Calculated properties

formula & space group & method & result \\
\hline
CaRhN & P42/mmc & GGA-PBEsol & unit cell volume (Z = 2) 93.81 Å³ \\
antiperovskite Cr$_3$GaN & Pm$\bar{3}$m & LDA & conventional cell volume 52.59 Å³; number of formula units Z 1 \\
TaNbC$_2$ & P$\bar{6}$ & GGA-PBEsol & volume of the unit cell 143.1 Å³; number of atoms in the cell 12 \\
Ca$_5$Ga$_2$As$_6$ & Pbam & r²SCAN & cell volume (Z = 2) 623.3 Å³ \\
HgCrV$_3$O$_{10}$ & C2/m & PBE+U & unit cell volume (Z = 4) 832.8 Å³ \\
SnC & P6$_3$mc & SevenNet-l3i5 (machine-learned potential) & unit-cell volume 262.7 Å³; number of formula units Z 8 \\
Li$_7$Pb$_2$ & Cmmm & PET-OMat-S (machine-learned potential) & cell volume (Z = 4) 670.0 Å³ \\
V$_6$CN$_5$ & Amm2 & N12 & cell volume (24 atoms) 216.8 Å³; volume per atom 9.033 Å³ \\